{"compound": "Ra2PmPtO6", "space_group": "Fm-3m", "method": "r²SCAN", "unit-cell volume (40 atoms) [Å³]": 629.6}
{"compound": "InAlO3", "space_group": "R3c", "method": "GGA-PBEsol", "unit-cell volume (hexagonal axes, 30 atoms) [Å³]": 311.1}
{"compound": "Sc4CoSn", "space_group": "C2/c", "method": "r²SCAN", "unit-cell volume [Å³]": 526.3, "number of atoms in the cell": 24}
{"compound": "TiMoCu2", "space_group": "Pmn2_1", "method": "GGA-PBE", "unit-cell volume (Z = 2) [Å³]": 112.3}
{"compound": "IrPd2NiGe2", "space_group": "P-4m2", "method": "GGA-PBE", "unit-cell volume [Å³]": 89.36, "number of formula units Z": 1}
{"compound": "Zr3TaFe8", "space_group": "R3m", "method": "GGA-PBE", "unit-cell volume (hexagonal axes, 36 atoms) [Å³]": 508.0}
{"compound": "Mo3SI4", "space_group": "C2/m", "method": "r²SCAN", "unit-cell volume [Å³]": 1128, "number of formula units Z": 4}
{"compound": "Cs3AlTe3", "space_group": "P2_1/c", "method": "r²SCAN+rVV10", "unit-cell volume (28 atoms) [Å³]": 1241}
{"compound": "TlBO2", "space_group": "Pnma", "method": "r²SCAN+rVV10", "unit-cell volume [Å³]": 237.4, "number of atoms in the cell": 16}
{"compound": "Ca2SSe", "space_group": "R3m", "method": "r²SCAN", "unit-cell volume (hexagonal axes, 12 atoms) [Å³]": 299.7}
{"compound": "CaThF6", "space_group": "P-6m2", "method": "r²SCAN", "unit-cell volume (Z = 1) [Å³]": 103.4, "volume per atom [Å³]": 12.93}
{"compound": "BaMg2As2", "space_group": "I4/mmm", "method": "r²SCAN", "unit-cell volume (10 atoms) [Å³]": 258.9}
{"compound": "SnCu5O6", "space_group": "P3m1", "method": "GGA-PBE", "unit-cell volume [Å³]": 152.2, "number of formula units Z": 1}
{"compound": "CoSi2", "space_group": "Pnnm", "method": "LDA", "unit-cell volume (Z = 2) [Å³]": 76.69, "volume per atom [Å³]": 12.78}
{"compound": "MgZn5O6", "space_group": "C2", "method": "GGA-PBEsol", "unit-cell volume (24 atoms) [Å³]": 284.2, "volume per atom [Å³]": 11.84}
{"compound": "NiSnO2", "space_group": "P6_3/mmc", "method": "PET-OMat-S (machine-learned potential)", "remark": "not the ground state", "unit-cell volume (Z = 2) [Å³]": 106.0}
{"compound": "SrAs2O6", "space_group": "P6_3/mcm", "method": "HSE06", "unit-cell volume [Å³]": 223.0, "number of atoms in the cell": 18}
{"compound": "PbSn2ZnTe4", "space_group": "P4mm", "method": "PET-OMAD-S (machine-learned potential)", "unit-cell volume [Å³]": 237.8, "number of atoms in the cell": 8}
{"compound": "Hg2SnGeAs3P", "space_group": "P1", "method": "HSE06", "unit-cell volume [Å³]": 208.7, "number of atoms in the cell": 8, "volume per atom [Å³]": 26.08}
{"compound": "LiRh4S8", "space_group": "P-3m1", "method": "r²SCAN", "unit-cell volume [Å³]": 223.1, "number of formula units Z": 1}
{"compound": "Ge5Sn3", "space_group": "P-4m2", "method": "GGA-PBEsol", "unit-cell volume [Å³]": 217.3, "number of formula units Z": 1, "volume per atom [Å³]": 27.16}
{"compound": "Rh5Pt", "space_group": "P4/mmm", "method": "GGA-PBEsol", "unit-cell volume (6 atoms) [Å³]": 82.53}
{"compound": "DyBS3", "space_group": "R-3", "method": "r²SCAN+rVV10", "unit-cell volume (hexagonal axes, Z = 6) [Å³]": 639.9}
{"compound": "Na4Sc3CrO8", "space_group": "R-3m", "method": "r²SCAN+U", "unit-cell volume (hexagonal axes, Z = 3) [Å³]": 541.0}